- CuHfLi3Zn [R3m]: HSE06 frequency of the lowest Γ-point optical mode (negative values denote imaginary frequencies) 95.63 cm⁻¹
- BaLa2PtO5 [P4/mbm], La on Pt's site: r2SCAN with HSE06 band edges (remark: further charges may be stable) PL FWHM (300 K, hole capture, initial charge 0) 0.67 eV
- Ge(TeO3)2 [P21/c], Sb on Ge's site: r2SCAN with HSE06 band edges zero-phonon line (ZPL) for hole capture at q = -1 3.54 eV, relaxation energy for hole capture in charge state -1 1.50 eV, average phonon energy for hole capture in charge state -1 42 meV, classical barrier height E_b for nonradiative h⁺ capture at q = -1 0.69 eV, emission peak energy for radiative hole capture in charge state -1 2.04 eV, PL FWHM (300 K, hole capture, initial charge -1) 0.72 eV
- BaCuSe3Y [Cmcm], yttrium-site zirconium, in the growth that favours it most: r2SCAN+rVV10 with HSE06 band edges (remark: further charges may be stable) energy of defect formation with the Fermi level at the gap centre 0.14 eV
- HfO8PbV2 [P-3m1]: HSE06 computed minimum direct energy gap 4.71 eV, computed E_g^SOC 4.44 eV, computed SOC-corrected minimum direct gap 4.56 eV
- GaMn2Nb [Fm-3m]: r2SCAN interband ε_2 at 0.5 eV 20, interband ε_2 at 0.75 eV 19, interband ε_2 at 1 eV 24, interband ε_2 at 1.25 eV 24, interband ε_2 at 1.5 eV 28, interband ε_2 at 2 eV 19
- FeSSe [P213]: r2SCAN atomic volume 14.6 Å^3/atom
- CsNaO3Ti [Cmcm]: HSE06 formation enthalpy -2.49 eV atom⁻¹